Calculated properties

formula	symmetry	theory	EST (hole) [eV]	self-trapped hole level depth [eV]
Sc₂Mg₂O₅	Pbam	r²SCAN	0.72	1.82
TaY₃O₇	C222₁	r²SCAN	0.67	1.95